First-principles data

skutterudite LaRu₄As₁₂, (110) face, outermost layer half a plane of As, subsurface As
functional: r2SCAN
electron work function: 4.98 eV

orthorhombic Ag₃Al (Pmmn, No. 59), (102) face
functional: r2SCAN
electron work function: 4.54 eV

orthorhombic Y₆Mg₅Zn (Cmmm, No. 65), (001) face, outermost layer 3 Y, subsurface Mg₂Zn
functional: r2SCAN
electron work function: 3.00 eV

TiMoReS₆, neutral Mo-on-S antisite defect (Mo_S) (next to 2 Mo and 1 Ti) in a sheet, supercell size: 27 atoms
functional: r2SCAN+SOC
remark: doubtful
electron work function: 5.03 eV

orthorhombic Y₄Rh₃Zn (Pmmm, No. 47), (001) face, outermost layer YRh, subsurface YRh and YRh
functional: r2SCAN
electron work function: 3.53 eV

hexagonal Zr₃Pd₂PtIn₃ (P6̄2m, No. 189), (101̄0) face, outermost layer half a plane of ZrPtIn, subsurface In
functional: r2SCAN
electron work function: 4.14 eV

Ba12Ga3O4 (Im-3), (100) surface, ending in 2 Ba over 2 Ba and 4 O
functional: r2SCAN+rVV10
electron work function: 2.46 eV

hexagonal CaIn₂ (P6₃/mmc, No. 194), (0001) face, outermost layer half a plane of Ca, subsurface In
functional: r2SCAN
electron work function: 2.67 eV

cubic Ti₃Pt (Pm3̄n, No. 223), (211) face
functional: r2SCAN
electron work function: 3.86 eV

monoclinic Sc₄Co₂Cd₂In₃ (P2/m, No. 10), (101̄) face
functional: r2SCAN
electron work function: 4.21 eV

Zr8Re (C2/m), (20-1) surface
functional: r2SCAN
electron work function: 3.43 eV

cubic BaAuGa (P2₁3, No. 198), (100) face, outermost layer Ga, subsurface Ba
functional: r2SCAN
electron work function: 2.89 eV

orthorhombic Ba₂YCu₂CoO₇ (Pmmm, No. 47), (011) face, outermost layer CuO, subsurface Ba
functional: r2SCAN
electron work function: 3.17 eV

DyBCO (DyBCO), (100) face, outermost layer Ba₂DyO₂, subsurface Cu₃O₅
functional: r2SCAN
electron work function: 1.46 eV

monoclinic Ca₄Ni₂CuC₅ (C2/m, No. 12), (201) face, ISPIN = 1
functional: r2SCAN
electron work function: 3.22 eV

rhombohedral NbS₂ (niobium disulfide) (R3m, No. 160), freestanding sheet, 2-layer-thick film
functional: TM
electron work function: 5.35 eV

Sr3MgSi8 (R32), (0001) surface
functional: r2SCAN
electron work function: 4.06 eV

L12 NiPt₃, (111) face, outermost layer NiPt₃, subsurface NiPt₃
functional: r2SCAN
electron work function: 5.28 eV

La2MgNi2 (P4/mbm), (201) surface, ending in Ni over La
functional: r2SCAN
electron work function: 2.96 eV

orthorhombic Mg₄La₂PtCu (Amm2, No. 38), (010) face, 4.3 Å thick layer
functional: r2SCAN+SOC
electron work function: 2.78 eV

tetragonal Mn₈N (I4/mmm, No. 139), (101) face, outermost layer half a plane of N, subsurface 3 Mn
functional: r2SCAN
electron work function: 4.17 eV

Zr₄N₅, (100)-oriented film, ~11 Å thick, outermost N replaced by O
functional: HSE06
electron work function: 1.49 eV

hexagonal LaPdCu (P6̄m2, No. 187), (101̄1) face, outermost layer Pd, subsurface La
functional: r2SCAN
electron work function: 3.11 eV

MnFe2PdNi2, (110) film, about 7 Å thick (on the ordered crystal's own axes)
functional: r2SCAN
electron work function: 4.55 eV